DFT results

- lutetium cobalt germanide (LuCo2Ge2) in I4/mmm, uniaxial [001] strain of -1.5%: HISS lowest optical phonon at the zone centre (negative if imaginary) 115.8 cm⁻¹
- BeSnAsP in Cc, electrons as charge carriers: HSE06 + SOC highest power factor over relaxation time (300 K) 8.9 ×10¹⁰ W/(m K² s), highest power factor over relaxation time (600 K) 39 ×10¹⁰ W/(m K² s), highest power factor over relaxation time (900 K) 83 ×10¹⁰ W/(m K² s)
- Sr2Pd6BiSb in C2/m, 121Sb Mössbauer spectrum: DFT (r2SCAN) isomer shift against InSb (Sb) 2.24 mm/s, quadrupole coupling (Sb) -5.04 mm/s, field gradient Vzz (Sb) 11.5 ×10²¹ V/m², field gradient's asymmetry (Sb) 0.46
- intermetallic MnPdCu6 in P-6m2: DFT (r2SCAN) mean interband ε2 from 800 to 2500 nm 37
- Pnma PtSi(011) on I4/mmm K2HgO2(110): r2SCAN+rVV10 with HSE06 band edges (remark: this method failed a lab check: a barrier's change between two metals on one substrate) electron barrier 0.756 eV, hole barrier 2.53 eV
- YB2C4 in Cmmm, spin-orbit: if heavy: DFT (r2SCAN) resistivity at 300 K of a square wire 8 nm wide in r2SCAN, with any correction for spin-orbit coupling 38.8 μΩ cm
- zinc aluminum telluride (ZnAl2Te4) in I-4, (101)-oriented surface: DFT (r2SCAN) surface energy 0.46 J/m2
- C13H18N2O3Sn in P-1: r2SCAN+rVV10 mean Bader charge (N) -0.91 e, mean Bader charge (H) 0.04 e, mean Bader charge (Sn) 1.99 e, mean Bader charge (C) 0.22 e, mean Bader charge (O) -1.24 e
- La3Zn3Ge2SbO14 in P321: DFT (r2SCAN) gap slope with pressure 12.3 meV/GPa, computed gap slope with log volume -1.43 eV, computed least direct gap slope with log volume -1.01 eV, hydrostatic bulk modulus 116 GPa
- Nb5B2As in I4/mcm: DFT (r2SCAN) colour CIELAB (L*) 77, colour CIELAB (a*) 0.00, colour CIELAB (b*) 3, colour CIELAB (C*) 3
- intermetallic Mo2CuAl9 in P312: DFT (r2SCAN) lattice constant a 4.863 Å, lattice constant c 8.714 Å, density 4.636 g/cm³, mean distance to the nearest neighbour 2.684 Å
- intermetallic ErPdCu4 in F-43m: DFT (r2SCAN) volume 14.1 Å³/atom
- AgCuBi2O2S2 in P-4m2: MACE-MPA-0+D3(BJ) (machine-learned potential) formation energy -0.81 eV/atom
- mercury phosphide (HgP2) in P-3m1, neutral P vacancy, 27-atom supercell, P-rich conditions: DFT-LDA (remark: doubtful: it includes the strain energy of another functional's geometry) formation energy 1.93 eV
- SrCu9Si2 in I41/amd: DFT (r2SCAN) reflectance (450 nm) 53 %, reflectance (550 nm) 51 %, reflectance (633 nm) 64 %, reflectance (650 nm) 67 %
- thorium iridium boride (ThIr3B2) in P6/mmm: DFT (r2SCAN) mean Bader basin volume (Th) 18.7 Å³, mean Bader basin volume (Ir) 16.8 Å³, mean Bader basin volume (B) 7.3 Å³
- intermetallic Nb2MoRu4Ir in P4/mmm: MACE-MPA-0 (machine-learned potential) lowest optical phonon at the zone centre (negative if imaginary) 42.14 cm⁻¹
- radium silver bromide (RaAgBr3) in C2/m: r2SCAN+rVV10 field gradient Vzz (Ag) -4.69 ×10²¹ V/m², field gradient's asymmetry (Ag) 0.92, field gradient Vzz (Ra) -13.8 ×10²¹ V/m², field gradient's asymmetry (Ra) 0.80
- intermetallic BaIn2Ga2 in I4/mmm: DFT (r2SCAN) shear modulus 18.6 GPa, Young's modulus 48.9 GPa, Poisson ratio 0.32, density 6.29 g/cm³, hydrostatic bulk modulus 44.2 GPa, universal anisotropy index 0.52
- lanthanum iridium chloride (La2IrCl) in R-3m: r2SCAN+rVV10 field gradient's asymmetry (La) 0.00, field gradient Vzz (Cl) -0.19 ×10²¹ V/m², field gradient's asymmetry (Cl) 0.00
- TiMn6Al5 in Immm: DFT (r2SCAN) shear modulus 57 GPa
- rubidium potassium oxide (Rb6KO4) in P63mc: r2SCAN+rVV10 magnetisation 0.045 T, spin polarisation at Fermi level -100 %
- intermetallic Fe3Co2Pt3 in Immm: DFT (r2SCAN) (remark: metallic, and in good metals electrons carry most of the heat) bulk over shear modulus 3.15, longitudinal sound speed 4.67 km/s, transverse sound speed 2.21 km/s, mean sound speed 2.48 km/s, Debye temperature 313 K, minimum lattice thermal conductivity 0.91 W/(m K)
- MnCu4Al in Cmmm: DFT (r2SCAN) elastic constant (C11) 278 GPa, elastic constant (C12) 114 GPa, elastic constant (C13) 26.3 GPa, elastic constant (C22) 193 GPa, elastic constant (C23) 117 GPa, elastic constant (C33) 279 GPa
- HfZrFeCu in F-43m: DFT (r2SCAN) electrons per atom (filled shells, Cu 3d) 9.6, band centre from the Fermi level (filled shells, Cu 3d) -3.53 eV
- Na15CaIn4O9F11 in R3m: DFT (r2SCAN) density 4.03 g/cm³, cohesive energy 4.07 eV/atom
- gold zirconium sulfide (AuZr2S4) in Fd-3m: DFT (r2SCAN) volume 21.7 Å³/atom
- intermetallic YMg2Ni2 in I4/mmm: DFT (r2SCAN) wavelength (dip in reflectance) 480 nm, reflectance (dip in reflectance) 59 %
- La4RuIr in C2/c: DFT (r2SCAN) interband ε2 (3 eV) 14, interband ε2 (5 eV) 7.2
- PmScSiO5 in P212121: DFT (r2SCAN) formation energy -3.53 eV/atom
- gallium aluminum oxide (GaAlO2) in R-3m: DFT (r2SCAN) states at the Fermi level per eV per atom of its element (Ga 4s) 0.023, states at the Fermi level per eV per atom of its element (Ga 4p) 0.005, states at the Fermi level per eV per atom of its element (Al 3p) 0.002, states at the Fermi level per eV per atom of its element (O 2p) 0.003
- Cu2ZnSiS4 in Pc, uniaxial [100] strain of +2%: DFT (r2SCAN) energy relative to the unstrained cell 3.310 meV/atom, uniaxial stress, positive in tension 2.950 GPa